DFT results

Formula; Symmetry; System; Theory; Remark; Result
tetragonal Ti3CTe; I4/mcm; -; r2SCAN+rVV10; -; ΔH_f -0.6 eV per atom
monoclinic Sc3Au2Al4; C2/m; -; DFT (r2SCAN); -; "unscreened free-electron (Drude) plasma energy 3.50 eV; lowest of the three principal unscreened plasma energies 2.92 eV; position of the lowest plasmon resonance 13.47 eV; Q_LSP (−ε′/ε″) at 633 nm 0.15; solar-weighted absorptance of an optically thick sample 43 %; visible transmittance T_vis at a film thickness of 10 nm 32 %"
Mg3Au2Ag3; P-62m; -; DFT (r2SCAN); -; "calculated density 9.057 g/cm^3; mean nearest-neighbour distance 2.782 Å; lattice parameter a 7.339 Å; lattice parameter c 3.107 Å; Au-site bond length averaged over the 11 nearest neighbours 2.853 Å"
orthorhombic Ca3Ni2Si3; Cmcm; -; DFT (r2SCAN); -; "spectral width of the hyperbolic regime 0.00 eV; average imaginary part of the interband relative permittivity (800–2500 nm) 22"
rhombohedral NaTi2(PO4)3; R-3c; -; DFT (r2SCAN); -; "highest phonon frequency ω_max 1247 cm^-1; highest LO phonon frequency at Γ 1247 cm^-1; DOS-weighted average phonon frequency ω_av 488 cm^-1; Debye characteristic temperature from the first moment of the phonon spectrum 937 K; widest phononic band gap 301 cm^-1; zero-point energy (ZPE) 90.8 meV/atom"
YAgW2O8; P2/c; -; DFT (r2SCAN); -; "one-dimensional rms displacement of Ag atoms at 0 K 0.044 Å; one-dimensional rms displacement of Y atoms at 0 K 0.039 Å; one-dimensional rms displacement of W atoms at 0 K 0.030 Å; one-dimensional rms displacement of O atoms at 0 K 0.059 Å"
orthorhombic NiBiSb; Pmn21; -; DFT (r2SCAN); -; "optical absorption per unit volume of a small spherical particle in water between 400 and 700 nm 11 μm²/μm³; optical absorption per unit volume of a small spherical particle in water between 700 and 1350 nm 3.8 μm²/μm³"
monoclinic ZrO2(110) covered by RbLuSe2(11-20); -; -; r2SCAN+rVV10; -; "ideal work of separation 0.928 J m-2; d_min (film–substrate) 2.20 Å; interfacial dipole energy 0.598 eV"
rock-salt BaS; -; Schottky vacancy pair; hybrid DFT (HSE06); not checked against measurements; formation energy for well-separated, fully charged defects 4.49 eV
tetragonal K2RaIrO4; I-4m2; -; DFT (r2SCAN); -; "principal component of the electric field gradient at the radium site -6.52 ×10²¹ V/m²; η_Q(Ra) 0.00; principal component of the electric field gradient at the oxygen site -6.32 ×10²¹ V/m²; unsigned quadrupole coupling constant (QCC) of O 3.91 MHz; max. NQR freq. (O) 1.17 MHz"
monoclinic CaIr5Si3; P21/m; -; DFT (r2SCAN); -; total magnetic moment per atom 0.0 μB/atom
hexagonal SrCa2Ag6; P6/mmm; -; DFT (r2SCAN); -; "Sr 4d projected DOS at the Fermi level (states/eV per Sr atom) 0.45; Ca 3d projected DOS at the Fermi level (states/eV per Ca atom) 0.34; Ag 4d projected DOS at the Fermi level (states/eV per Ag atom) 0.025"
tetragonal SrPd3P; P4/nmm; -; DFT (r2SCAN); -; DOS at the Fermi level 0.46 per eV per atom
β-Zn3As2O6; -; calculated at 600 K; DFT (r2SCAN); -; "intragranular κ_lat along the a axis (grain size 100 nm) 0.80 W m⁻¹ K⁻¹; κ_L ∥ b (within one 100 nm grain) 1.2 W m⁻¹ K⁻¹; c-axis κ_ph within one 100 nm crystallite 0.80 W m⁻¹ K⁻¹"
cubic La3AlS; Pm-3m; -; optB88-vdW; -; B_0 54 GPa
monoclinic ordered Rb0.5K1.5InBr3; C2/m; -; r2SCAN+rVV10; -; energy spacing of the two uppermost valence bands 0.00 eV
tetragonal CrMn2Co(110) surface; P4/mmm; 4.0 Å thin film; DFT (r2SCAN); doubtful; work function Φ 4.5 eV
triclinic KLi4NbO5; P-1; oxygen-site vacancy, 2i Wyckoff site with reduced coordinates (0.42, 0.71, 0.87); r2SCAN with HSE06 band edges; -; "(+2/+1) charge transition level above the VBM 3.19 eV; (+2/+1) charge transition level below the CBM 2.41 eV; (+1/0) charge transition level above the VBM 3.50 eV; (+1/0) charge transition level below the CBM 2.09 eV; (0/−1) charge transition level above the VBM 4.86 eV"
orthorhombic Y7Ir2S2; Imm2; -; DFT (r2SCAN); metallic, and in good metals electrons carry most of the heat; "Pugh's ductility index (B/G) 2.03; longitudinal sound velocity v_L 4.27 km s⁻¹; transverse sound velocity 2.33 km s⁻¹; v_m 2.60 km s⁻¹; Debye characteristic temperature 268 K; κ_min 0.60 W m⁻¹ K⁻¹"
CaLaNi2As2; P-3m1; -; hybrid DFT (HSE06); -; lowest optical-branch frequency at the BZ center (negative for an imaginary mode) 88.37 cm^-1
trigonal Li3IrH6; P-31m; -; HSEsol; -; average volume per atom 10 Å³/atom
tetragonal AgZn2InTe4(001) surface; I-42m; top layer half a plane of Zn, then 2 Te; r2SCAN+rVV10; -; perpendicular relaxation of the outermost zinc atoms away from the slab's central plane -1.42 Å
cubic TiTa2Nb; Fm-3m; -; DFT (r2SCAN); -; "DOS(E_F) (with SOC) 1.40 per eV per atom; atomization energy per atom with SOC 6.46 eV per atom"
monoclinic CaIn6Bi2; C2/m; -; r2SCAN+rVV10; -; "CIE 1976 lightness 89; CIELAB a* -1; CIELAB b* 1; chroma in the CIE L*a*b* colour space 1"